Calculated properties

According to PBEsol, TlGeTe3 (P21/m, no. 11) has an average DOS within approximately ±0.2 eV of the Fermi level of 0.435 states/eV per atom.